formula; space group; case; theory; remark; lowest zone-centre optic mode frequency (negative when imaginary) [cm^-1]
Co4GaAlSn2; Pmmm, No. 47; -; HSE06; doubtful; 88.17
Ga2AlBSb4; P3m1, No. 156; -; HSE06; -; 40.33
MoPt2; Immm, No. 71; (100) biaxial strain, ε_∥ = +1.6%, ε_⊥ = 0; HSE06; -; 104.0
Pb6CdSTe6; R3m, No. 160; -; MACE-MPA-0 (machine-learned potential); -; 15.92